DFT results

According to r²SCAN, Y2Ir3Al5 (Cmc21) has a worst-axis resistivity scaling figure of merit ρ0 × λ of 50.5 ×10⁻¹⁶ Ω m².

According to r²SCAN, Ca2Rh2Zn3Ga (Cm) has a worst-axis resistivity scaling figure of merit ρ0 × λ of 33.1 ×10⁻¹⁶ Ω m².

According to r2SCAN+rVV10, La6GeSe5 (C2/m) has a worst-axis resistivity scaling figure of merit ρ0 × λ of 19.3 ×10⁻¹⁶ Ω m².

At the r2SCAN+rVV10 level, SrBi (C2/m) shows a worst-axis resistivity scaling figure of merit ρ0 × λ of 161 ×10⁻¹⁶ Ω m².